DFT results

| Crystal | Symmetry | Case | Functional | Diffusion barrier along a path using only the mobile ion's own lattice sites [eV] |
|---|---|---|---|---|
| orthorhombic lanthanum yttrium oxide | #73 | La vacancy (V_La) diffusion, ion charge: 3, path: the easiest | HSE06 on a learned potential's paths | 1.67 |